{"formula": "Y3PtIn3Ge2", "sg": "P-62m", "xc": "r2SCAN meta-GGA", "unit cell volume (Z = 1) [Å³]": 200.1, "volume per atom [Å³]": 22.23}
{"formula": "GdScBi", "sg": "I4/mmm", "xc": "r2SCAN meta-GGA", "unit cell volume [Å³]": 333.8, "number of formula units Z": 4}